Calculated properties

Compound  Space group  Case  Functional  Result
trigonal MgBr2 (0001) deposited on tetragonal ZnCN2 (110)  -  -  r²SCAN+rVV10  work of separation W_sep 0.220 J/m2; shortest distance across the interface 3.19 Å; interface dipole Δ -0.314 eV
tetragonal Zr-Pd compound Zr3Pd5  P4/mmm  (110) surface plane, 7.3 Å thick film  r2SCAN  avg. NN distance r_NN 2.719 Å; slab thickness between the outermost nuclei 4.843 Å; min. internuclear distance 2.663 Å
rhombohedral lithium boride (Li2B)  R3m  -  r²SCAN+rVV10  plasma frequency anisotropy ω_p,mid/ω_p,max along the principal axes 1; total solar absorptance of a smooth, flat surface 25 %; daylight transmittance at a film thickness of 10 nm 68 %; plasmonic quality factor −ε_1/ε_2 at 633 nm 2.97; 633 nm reflectivity 84 %; difference in %R between polarizations (λ = 633 nm) 1 points
tetragonal Pd-Al compound Pd3Al  P4/mbm  -  r2SCAN  volume 14.6 Å³/atom